Calculated properties

PET-MAD-S 1.6 (machine-learned potential) gives monoclinic Al₂C₃MgNb₆ in #9 a volume of the conventional unit cell (48 atoms) of 715.2 Å³. PBEsol gives monoclinic PbS₄Sn₂Zn in #8 a cell volume V (Z = 2) of 384.0 Å³ and a volume per atom of 24.00 Å³.